DFT results

Crystal  Space group  Functional  Result
T′-samarium copper oxide  -  r2SCAN meta-GGA  cell volume V (14 atoms) 183.1 Å³; volume per atom 13.08 Å³
Fe3VO6  P-1  DFT (PBEsol)  cell volume V 196.4 Å³; number of atoms in the cell 20; volume per atom 9.820 Å³
CuBSe2  C2/m, monoclinic  HSE06 hybrid DFT  cell volume V (16 atoms) 304.2 Å³; volume per atom 19.01 Å³
InThMo2N5  P3, trigonal  r2SCAN meta-GGA  cell volume V 712.3 Å³; number of atoms in the cell 54
B-ditantalum pentoxide  C2/c, monoclinic  LAK  cell volume V 342.4 Å³; number of formula units Z 4; volume per atom 12.23 Å³
Y2ScNiZn2  P2/m, monoclinic  r2SCAN meta-GGA  cell volume V 120.6 Å³; number of formula units Z 1
Mg4AgPt3Sb4  P-43m  PET-OMAD-S (machine-learned potential)  cell volume V (Z = 1) 252.8 Å³; volume per atom 21.07 Å³
CsBiZnSe3  P2_1/m, monoclinic  r2SCAN+rVV10  cell volume V (12 atoms) 387.8 Å³
Mn2Au3Si  P4/nmm, tetragonal  r2SCAN meta-GGA  cell volume V (12 atoms) 194.5 Å³
Ba2Ir3In  R-3m  r2SCAN meta-GGA  cell volume V (hexagonal axes) 392.6 Å³; number of atoms in the cell 18; volume per atom 21.81 Å³
permingeatite (Cu3SbSe4)  -  r2SCAN+SOC  cell volume V (16 atoms) 362.2 Å³; volume per atom 22.64 Å³
HfNb3Si8  C222, orthorhombic  PET-MAD-S 1.6 (machine-learned potential)  cell volume V 356.3 Å³; number of atoms in the cell 24; volume per atom 14.85 Å³
Ti2GeO6  P42/mnm  r2SCAN meta-GGA  cell volume V 181.1 Å³; number of formula units Z 2
Ir2CuAl4  R-3m, rhombohedral  GAM  cell volume V (hexagonal axes, Z = 3) 311.6 Å³
ZrMoN2  P-3m1, trigonal  DFT (PBEsol)  cell volume V (Z = 1) 43.54 Å³; volume per atom 10.89 Å³
LiCaSi2  Pnma, orthorhombic  r2SCAN meta-GGA  cell volume V (16 atoms) 321.6 Å³